Calculated properties

When Li6S2HCl (space group C2) is calculated with DFT-PBEsol (remark: doubtful), the volume of the unit cell is 341.0 Å³, the number of formula units Z is 2 and the volume per atom is 17.05 Å³.
When DyRuB2 (space group Pnma) is calculated with DFT-r2SCAN, the unit-cell volume is 197.6 Å³ and the number of formula units Z is 4.
When ordered Al0.75Ga0.25N (space group Pm-3m) is calculated with DFT-r2SCAN, the cell volume V is 68.31 Å³ and the number of atoms in the cell is 8.
We ran DFT-r2SCAN on Tl5Hg2Te5 (space group C2/m) and found that its unit cell volume is 843.4 Å³, its number of atoms in the cell is 24 and its volume per atom is 35.14 Å³.
When normal spinel MnGa2O4 is calculated with SevenNet-l3i5 (machine-learned potential), the unit-cell volume (56 atoms) is 632.3 Å³.
When LiZnPSe4 (space group I-4) is calculated with DFT-PBEsol, the unit cell volume is 338.9 Å³ and the number of formula units Z is 2.
When NaInGa4Se8 (space group P-42m) is calculated with DFT-r2SCAN, the cell volume V is 383.4 Å³ and the number of atoms in the cell is 14.
We ran r²SCAN+rVV10 on Ba2TiPoO6 (space group R3) and found that its unit cell volume (hexagonal axes) is 440.7 Å³ and its number of formula units Z is 3.
We ran DFT-HSE06 on Sc2InS (space group R-3m) and found that its conventional cell volume (hexagonal axes) is 249.2 Å³ and its number of formula units Z is 3.
We ran HSEsol on Ba2(SO4)2·H2O (space group P3_1) and found that its volume of the conventional unit cell is 634.5 Å³ and its number of atoms in the cell is 45.
When PbHgSeS (space group Pm) is calculated with DFT-PBEsol, the volume of the unit cell is 220.7 Å³, the number of formula units Z is 2 and the volume per atom is 27.59 Å³.
When BaNb2O6 (space group Pmma) is calculated with DFT-r2SCAN, the cell volume is 254.2 Å³ and the number of formula units Z is 2.
We ran PET-OMAD-S (machine-learned potential) on Ti3VC3N (space group Cm) and found that its volume of the unit cell is 150.6 Å³, its number of formula units Z is 2 and its volume per atom is 9.410 Å³.
We ran SOGGA11 on Hf2InS (space group R3m) and found that its unit-cell volume (hexagonal axes, Z = 3) is 250.0 Å³.
We ran r²SCAN+U on MnSbO4 (space group I41md) and found that its conventional cell volume is 263.0 Å³ and its number of atoms in the cell is 24.
When K3Pb2F11 (space group I4/m) is calculated with DFT-r2SCAN, the unit cell volume (32 atoms) is 592.3 Å³.
When Ti2SiBiTe2 (space group P-4m2) is calculated with optB88-vdW, the unit cell volume (6 atoms) is 132.1 Å³ and the volume per atom is 22.02 Å³.
When La2Ir3Al (space group R-3m) is calculated with DFT-r2SCAN, the conventional cell volume (hexagonal axes, 18 atoms) is 345.2 Å³.
We ran r²SCAN+D3 on C-type Gd2O3 and found that its volume of the unit cell is 1249 Å³ and its number of formula units Z is 16.
We ran rSCAN on VSiC2 (space group R3m) and found that its volume of the conventional unit cell (hexagonal axes, 12 atoms) is 131.1 Å³.
We ran r²SCAN+rVV10 on ordered CsBr2.25Cl0.75 (space group R3m) and found that its cell volume (hexagonal axes, 48 atoms) is 1656 Å³.
We ran DFT-r2SCAN on V2Ga (space group Cmcm) and found that its unit cell volume is 163.4 Å³ and its number of formula units Z is 4.
When Mg2SnO4 (space group Pnma) is calculated with DFT-HSE06, the cell volume V is 327.6 Å³ and the number of atoms in the cell is 28.
When Cd4Se2STe (space group Pm) is calculated with DFT-PBEsol, the unit cell volume is 227.7 Å³ and the number of formula units Z is 1.